DFT results

1. Nb2Co2Pt (P4/mbm): r2SCAN unscreened Drude plasma frequency ħω_p 2.87 eV, lowest of the three principal unscreened plasma energies 2.31 eV, lowest-energy plasmon 14.42 eV, fraction of incident sunlight absorbed by an opaque specimen 42 %, luminous transmittance T_lum for a 10 nm thin film 16 %, energy width ΔE of the hyperbolic window 0.00 eV
2. Ta2VC2 (R-3m): r2SCAN unscreened Drude plasma frequency ħω_p 5.00 eV, lowest of the three principal unscreened plasma energies 4.72 eV, lowest-energy plasmon 8.85 eV, fraction of incident sunlight absorbed by an opaque specimen 43 %, luminous transmittance T_lum for a 10 nm thin film 20 %, energy width ΔE of the hyperbolic window 0.00 eV
3. Sc2AgZn2 (P4/mbm): r2SCAN unscreened Drude plasma frequency ħω_p 4.17 eV, lowest of the three principal unscreened plasma energies 3.40 eV, lowest-energy plasmon 12.20 eV, −ε1/ε2 at 633 nm 0.44, fraction of incident sunlight absorbed by an opaque specimen 41 %, luminous transmittance T_lum for a 10 nm thin film 34 %
4. Y2RhPtAl4 (Amm2): r2SCAN unscreened Drude plasma frequency ħω_p 3.93 eV, lowest of the three principal unscreened plasma energies 3.18 eV, lowest-energy plasmon 15.22 eV, −ε1/ε2 at 633 nm 0.15, fraction of incident sunlight absorbed by an opaque specimen 44 %, luminous transmittance T_lum for a 10 nm thin film 27 %
5. MgTa2Ir2 (P4/mbm): r2SCAN unscreened Drude plasma frequency ħω_p 3.46 eV, lowest of the three principal unscreened plasma energies 3.28 eV, lowest-energy plasmon 15.69 eV, fraction of incident sunlight absorbed by an opaque specimen 45 %, luminous transmittance T_lum for a 10 nm thin film 20 %, energy width ΔE of the hyperbolic window 0.00 eV
6. Cu2P (Fm-3m): r2SCAN unscreened Drude plasma frequency ħω_p 7.00 eV, lowest-energy plasmon 2.26 eV, width of the transparency window above the plasmon 0.58 eV, −ε1/ε2 at 633 nm 5.3, fraction of incident sunlight absorbed by an opaque specimen 29 %, luminous transmittance T_lum for a 10 nm thin film 91 %
7. Sc2Ni6C (Fm-3m): r2SCAN unscreened Drude plasma frequency ħω_p 2.53 eV, lowest-energy plasmon 14.58 eV, −ε1/ε2 at 633 nm 0.01, fraction of incident sunlight absorbed by an opaque specimen 45 %, luminous transmittance T_lum for a 10 nm thin film 26 %, average interband dielectric loss factor ε″ over the 800–2500 nm band 36
8. YRe4Si2 (P42/mnm): r2SCAN unscreened Drude plasma frequency ħω_p 3.75 eV, lowest of the three principal unscreened plasma energies 3.11 eV, lowest-energy plasmon 22.28 eV, fraction of incident sunlight absorbed by an opaque specimen 48 %, luminous transmittance T_lum for a 10 nm thin film 21 %, energy width ΔE of the hyperbolic window 0.00 eV